Computed values

* Sc₂CF₂ (P-3m1): r2SCAN unit cell volume 62.80 Å³, number of atoms in the cell 5
* Sr₄SbSe₂Cl (I4/mmm): r2SCAN+rVV10 unit-cell volume (16 atoms) 512.0 Å³
* WGe₂ (tungsten germanide) (I4/mmm): LDA unit cell volume 87.66 Å³, number of atoms in the cell 6, volume per atom 14.61 Å³
* LaCrS₃ (lanthanum chromium sulfide) (Pnma): r2SCAN unit-cell volume (20 atoms) 398.4 Å³, volume per atom 19.92 Å³
* intermetallic RuRh (P3m1): PBEsol volume of the unit cell 107.4 Å³, number of atoms in the cell 8, volume per atom 13.42 Å³
* Ir4Cd (R-3m): PET-OMAD-S (machine-learned potential) volume of the conventional unit cell (hexagonal axes, Z = 3) 222.0 Å³
* perovskite BaZrS3 (Pnma): MS2 unit-cell volume (20 atoms) 500.2 Å³, volume per atom 25.01 Å³
* Cs4Ge3S3 (Fmm2): r2SCAN volume of the unit cell 1477 Å³, number of atoms in the cell 40
* ScNbB4 (P6/mmm): r2SCAN volume of the unit cell 57.12 Å³, number of formula units Z 1, volume per atom 9.520 Å³
* InAl2Te3 (C2/m): r2SCAN+D3(BJ) cell volume 792.5 Å³, number of formula units Z 4
* Ge₂SSe (R-3m): r2SCAN volume of the conventional unit cell (hexagonal axes) 250.3 Å³, number of formula units Z 3
* PbAl₂SnO₆ (lead aluminum tin oxide) (R32): PBE volume of the conventional unit cell (hexagonal axes) 330.7 Å³, number of formula units Z 3
* HfTe (hafnium telluride) (R-3m): rev-vdW-DF2 unit cell volume (hexagonal axes) 312.4 Å³, number of atoms in the cell 12, volume per atom 26.03 Å³
* Li₇SbS₂ (I4₁md): PBE cell volume (40 atoms) 662.4 Å³
* Pb₂Sn₂S₃Se (Cm): SevenNet-l3i5 (machine-learned potential) unit cell volume 429.5 Å³, number of formula units Z 2
* intermetallic Rh₂In₂Sn (P-3m1): r2SCAN conventional cell volume (5 atoms) 95.60 Å³
* Bi3Te4I (R3m): HSE06+D3 cell volume (hexagonal axes, 24 atoms) 809.3 Å³
* L12 TaRh₃: PET-OMATPES (a learned potential that was trained on r2SCAN), at its own relaxed structure and not DFT's unit cell volume (Z = 1) 57.92 Å³
* MgCuZn₂O₄ (magnesium copper zinc oxide) (Pm): SevenNet-0 (machine-learned potential) unit cell volume (Z = 2) 196.0 Å³
* CuAu-ordered Ga₂AsSb (P-4m2): revPBE+D3(BJ) unit-cell volume 102.1 Å³, number of formula units Z 1
* Na₃VO₄ (sodium vanadium oxide) (I-42m): PBE volume of the conventional unit cell (16 atoms) 245.3 Å³
* intermetallic SrMg₂Cd₂ (I4/mmm): HISS unit cell volume 280.7 Å³, number of atoms in the cell 10, volume per atom 28.07 Å³
* rock-salt NbC (Fm-3m): PBE unit-cell volume (Z = 4) 89.88 Å³
* CdSc₂S₄ (cadmium scandium sulfide) (R-3m): PET-MAD-S 1.6+D3(BJ) (machine-learned potential) volume of the conventional unit cell (hexagonal axes, 21 atoms) 436.7 Å³
* RbCdCl₃ (rubidium cadmium chloride) (Pm-3m): LDA volume of the conventional unit cell (Z = 1) 131.9 Å³, volume per atom 26.38 Å³
* wurtzite ZnTe (P6₃mc): bond-order (force field) volume of the unit cell 109.6 Å³, number of atoms in the cell 4, volume per atom 27.41 Å³
* intermetallic NiPt₂Fe₃ (C2/m): EAM (force field) unit cell volume (Z = 2) 142.5 Å³
* intermetallic HoOs₂Sn₂ (I4/mmm): r2SCAN unit cell volume (10 atoms) 215.4 Å³
* MgTe (magnesium telluride) (P6₃/mmc): r2SCAN+rVV10 cell volume V 208.0 Å³, number of atoms in the cell 8
* SiCO₄ (Cmmm): r2SCAN+rVV10 cell volume 89.32 Å³, number of formula units Z 2
* NaNb2O4 (F-43m): r2SCAN unit cell volume (Z = 8) 693.8 Å³, volume per atom 12.39 Å³
* InAl₂Sb₃ (indium aluminum antimonide) (Imm2): r2SCAN cell volume 375.3 Å³, number of formula units Z 2, volume per atom 31.28 Å³